{"compound": "Sr3(BO3)P", "space_group": "P6_3/mmc", "system": "Tb(Sr) defect, Wyckoff position 2b at (0, 0, 0.25), most favourable chemical potential limit for the defect", "method": "r2SCAN with HSE06 band edges", "remark": "further charges may be stable", "defect formation energy with EF halfway between the VBM and CBM [eV]": 0.45}